{"formula": "Mn3Fe2RhAs3", "sg": "Amm2", "xc": "r2SCAN with spin–orbit coupling", "spin magnetisation [T]": 1.35}
{"formula": "BaNd2CoS5", "sg": "I4/mcm", "xc": "r2SCAN", "isochoric specific heat at 298 K [J/(g K)]": 0.324}
{"formula": "NaSrTa2O6", "sg": "Cmmm", "xc": "r2SCAN+rVV10", "volume [Å³ per atom]": 12.5}
{"formula": "BaCu2GaSe4", "sg": "I-42m", "case": "point defect Ga_Se (q = 0), calculated in a cell of 32 atoms", "xc": "HISS", "density of states within about 0.4 eV of the Fermi level [states/eV per atom]": 0.200}
{"formula": "TaNbIr2Ge2", "sg": "Pm", "xc": "r2SCAN", "energy above hull [meV/atom]": 0.0, "cohesive energy [eV/atom]": 6.78, "density [g/cm³]": 12.45, "formation energy with spin-orbit coupling [eV/atom]": -0.716}
{"formula": "CsCl-type AgF", "xc": "r2SCAN", "remark": "may be too low, without LO-TO splitting", "highest phonon frequency [cm-1]": 297}
{"formula": "Sc2BiSe", "sg": "P63/mmc", "xc": "r2SCAN+rVV10", "volume [Å³ per atom]": 23.7}
{"formula": "C5H4N2O3S2", "sg": "P-1", "xc": "rVV10", "mean electron effective mass [electron masses]": 2.35}
{"formula": "VFe2Pd5", "sg": "Pbam", "xc": "r2SCAN with spin–orbit coupling", "orbital moments (spins along b, V) [μB]": -0.012}
{"formula": "CsRuOsO6", "sg": "Imma", "case": "189Os Mössbauer spectrum", "xc": "r2SCAN", "isomer shift against a source of ¹⁸⁹Ir (Os) [mm/s]": -1.06}
{"formula": "NiCr3(SO4)6", "sg": "R3", "xc": "r2SCAN+U", "bulk modulus [GPa]": 61}
{"formula": "AgPS2", "sg": "R-3", "xc": "r2SCAN", "energy above hull [meV/atom]": 68, "cohesive energy [eV/atom]": 3.22, "density [g/cm³]": 3.95}